Computed values

Q: What does HSE06 give for triclinic Ag2InGaSeTe3 (P1) (pressurized to 4 GPa)?
A: The longest distance from Ga to its first shell of neighbours is 2.588 Å and the change in volume is -7.319 %.